Compound, Symmetry, System, Theory, Result, measured
SrMo2O4(AsO4)2, P21/c, -, r²SCAN, elastic constant C46 -0.1 GPa, -
GeS2, I-42d, (100) plane strained biaxially by -1%, DD-RSH-CAM, computed band-gap energy 4.41 eV, "unstrained GeS2 (amorphous): optical gap 3.07 eV (298 K, Tauc gap)"
WRbCsSe4, P2_1/m, -, r2SCAN+rVV10, mean Cs Bader volume 38.4 Å^3; mean Rb Bader volume 27.8 Å^3; mean W Bader volume 17.2 Å^3; mean Se Bader volume 39.8 Å^3, -
InZr2C, R-3m, -, HSE06, computed band-gap energy 0.00 eV, -